Calculated properties

We ran r2SCAN meta-GGA on Rb3AgAu3 in Cmcm and found that its spectral width of the hyperbolic region is 0.00 eV, its C*ab is 5, its color coordinate L* is 69, its a* is -4, its b* is -3 and its minimum plasma energy over polarizations is 1.99 eV. When Zr2Nb2C3 in R-3m, rhombohedral is calculated with r2SCAN+rVV10, the spectral width of the hyperbolic region is 0.00 eV, the C*ab is 4, the color coordinate L* is 74, the a* is 0.00, the b* is 4 and the minimum plasma energy over polarizations is 3.51 eV.